Calculated properties

Crystal; Symmetry; Functional; Splitting of the top two valence bands [eV]
Rb₂Tl₃InBr₆; C2/m; r2SCAN+rVV10; 0.91
K2ZnBr4; P21/m; r2SCAN+rVV10; 0.03
C14H12N6S2; P-1; r2SCAN+rVV10; 0.01
SrPo(BO3)2; R-3; r²SCAN; 0.83
Li₄US₅; I4/m; r²SCAN; 0.00
SrVO3Cl; Pnma; r²SCAN; 0.00
Tl₂BaI₄; Cmmm; r2SCAN+rVV10; 1.20
ordered Sn₀.₅Ge₀.₅F₃; C2/c; r²SCAN; 0.00
SiBr₃ (hexabromodisilane); C2/m; r2SCAN+rVV10; 0.15
C₆H₅N₂Cl; P-1; r2SCAN+rVV10; 0.00
KLiTeI₆; P312; r2SCAN+rVV10; 0.00
KLi₃B₄O₈; R-3; r²SCAN; 0.01
TlGeCl₂F; P2₁/m; r2SCAN+rVV10; 0.16
Sr3UO2(TeO3)4; C2/c; r²SCAN; 0.00
K2Se2S; Cmc21; r2SCAN+rVV10; 0.09
KH₂F₃; C2/c; r²SCAN; 0.00
Ag₂HfCl₆; P-31m; r2SCAN+rVV10; 0.00
FeTeS; Pmn2₁; r²SCAN; 0.29
hexagonal yttrium indium oxide; P6₃cm; r²SCAN; 0.00
LaTaON2; Pmc21; r²SCAN; 0.00
Rb₂PoCl₄; I4/mmm; r2SCAN+rVV10; 1.99
Na₅SbO₅; C2/c; r²SCAN; 0.00
NaCa2SbBr8; P2/m; r2SCAN+rVV10; 0.45
Th₂N₂Po; I4/mmm; r²SCAN; 0.00
RbK₂PbCl₅; Immm; r2SCAN+rVV10; 1.32
C₁₂H₁₄FeN₂O₂S₂; P-1; r2SCAN+rVV10; 0.00
Sc2TiO5; Cmcm; r²SCAN; 0.30
AuGaI₄; I-4; r2SCAN+rVV10; 0.00
BaAgSeBr; R-3m; r2SCAN+rVV10; 0.00
HfBr2Cl6; C2/c; r2SCAN+rVV10; 0.21
RbBrCl₄; P-1; r2SCAN+rVV10; 0.06
Cs₂KRhH₆; Fm-3m; r²SCAN; 0.00